Crystal; Space group; Method; Result
Ga2PN; P-4m2; PBE+D3; "cell volume V 64.19 Å³; number of formula units Z 1"
Ag2TaNbO6; R3; PET-OMat-S+D3(BJ) (machine-learned potential); volume of the unit cell (hexagonal axes, 30 atoms) 369.1 Å³
RbSiBO4; F-43m; PBE; volume of the conventional unit cell (28 atoms) 371.0 Å³
Cs2Sn2S3; #199; r2SCAN+rVV10; cell volume V (28 atoms) 1101 Å³
HfZr2NbO8; #166; MACE-MPA-0 (machine-learned potential); "cell volume V (hexagonal axes) 398.2 Å³; number of atoms in the cell 36"
LaZnSn2; #11; PBEsol; "unit cell volume (8 atoms) 202.5 Å³; volume per atom 25.31 Å³"
SrZn3Ga; #107; PBEsol; volume of the conventional unit cell (10 atoms) 195.8 Å³
CaY2GeC; P4/mmm; r2SCAN; "unit cell volume (5 atoms) 113.0 Å³; volume per atom 22.61 Å³"
Y4Au3Zn; P4/mmm; PBEsol; cell volume (Z = 1) 177.7 Å³
GeTiO4; #13; PBEsol; "unit cell volume 116.6 Å³; number of formula units Z 2; volume per atom 9.720 Å³"
CdHgS2; P3m1; PBEsol; unit cell volume (8 atoms) 201.3 Å³
InAlSbAs; #156; r2SCAN; "unit-cell volume 115.5 Å³; number of atoms in the cell 4"
LiSrP; #62; WC; "unit cell volume (Z = 4) 254.6 Å³; volume per atom 21.22 Å³"
FeCu3Si6N6; #162; r2SCAN-L; "volume of the unit cell (16 atoms) 317.4 Å³; volume per atom 19.84 Å³"
Pd4CuNiIn6; #139; r2SCAN; unit cell volume (24 atoms) 405.8 Å³
tetragonal PbTiO3; -; PBEsol; "unit cell volume 63.60 Å³; number of atoms in the cell 5"
Zn2In2GaGe; P1; PBEsol; "unit cell volume 116.9 Å³; number of formula units Z 1"
HgIn2Ge2Si3As4; #9; r2SCAN; unit cell volume (Z = 4) 1169 Å³
MoIr3Co2; P-6m2; PBEsol; "unit cell volume 79.33 Å³; number of atoms in the cell 6; volume per atom 13.22 Å³"
Mn5Ga2Al; #139; r2SCAN; "cell volume V (Z = 2) 224.5 Å³; volume per atom 14.03 Å³"
GePb3C3Sn; Pmm2; PBEsol; "cell volume V 163.0 Å³; number of formula units Z 1; volume per atom 20.38 Å³"
HfVIr; #74; r2SCAN; conventional cell volume (12 atoms) 193.4 Å³
In2Ge; P21/m; PBEsol; "unit-cell volume 1963 Å³; number of atoms in the cell 78"
CaB2HfO6; #167; MACE-MPA-0 (machine-learned potential); "unit cell volume (hexagonal axes) 700.1 Å³; number of formula units Z 6"
SeO2; P42/mbc; r2SCAN; volume of the unit cell (24 atoms) 362.9 Å³
Ag2GaAlO4; #164; r2SCAN; "unit cell volume 91.92 Å³; number of formula units Z 1"
C12H8Br2AgN4; #2; LDA; "unit-cell volume 299.2 Å³; number of formula units Z 1"
BaCo2NbN3; P21/c; HSE06; "volume of the conventional unit cell 426.7 Å³; number of atoms in the cell 28; volume per atom 15.24 Å³"
W4MnFeB4; P4/m; PBEsol; "volume of the unit cell 103.6 Å³; number of formula units Z 1"
Ca3Mg5Ag; P-62m; r2SCAN; "unit-cell volume 251.1 Å³; number of atoms in the cell 9"
SiO2; #122; r2SCAN+rVV10; "cell volume (12 atoms) 172.6 Å³; volume per atom 14.38 Å³"
Na2LaYSe4; P2/m; r2SCAN; "cell volume 216.9 Å³; number of formula units Z 1"